Simulation summary

At the DFT-r2SCAN level, Sc4AsTe2S (P2/m) shows a ⟨ε2^inter⟩ (800–2500 nm) of 12.